formula	space group	experimental value	method	result
ScCoC2	Amm2	-	PBEsol, quasi-harmonic to first order, at constant pressure, with the electrons' part, if any	PBEsol specific heat at constant pressure at 300 K 73.6 J/(mol K)
molybdenum oxide MoO3	P-1	MoO3 (orthorhombic, Pnma): heat capacity 75 J/(mol K) (298 K)	PET-MAD, harmonic, at constant volume, on a structure that the potential relaxed and DFT didn't	lattice specific heat Cv at 298 K (harmonic phonons, ML potential) 73.2 J/(mol K)
YZr3B8	P6/mmm	-	PBEsol	average linear CTE at 300 K 5.034 10⁻⁶/K; mode-averaged Grüneisen parameter at T = 300 K 1.327; Cp at 300 K 198.5 J/(mol K); standard entropy at 298.15 K 148.7 J/(mol K)
L21 AlHfPd2	-	-	r2SCAN, harmonic	ω_upper/ω_lower of the lowest phonon gap (r2SCAN, 1 if none) 1.52; phonon zero-point energy computed with the r2SCAN functional 24.9 meV atom⁻¹; vibrational contribution to the entropy at 298 K using the r²SCAN functional 160.4 J/(mol K); r2SCAN harmonic phonon heat capacity at 298 K 95.6 J/(mol K)